First-principles data

Holes in the valence band of CaNb2O3(PO4)2 (C2/c, monoclinic) was studied in r2SCAN with spin–orbit coupling (remark: The holes are so heavy that they may hop rather than move in bands, which the calculation assumes), where its peak relaxation-time-normalized power factor at 300 K equals 4.6 ×10¹⁰ W/(m K² s).
Within HSE06 with spin–orbit coupling, electrons in VRuAs (F-43m) is found to have a peak relaxation-time-normalized power factor at 300 K with S at least 100 μV K⁻¹ in absolute value of 28 ×10¹⁰ W/(m K² s).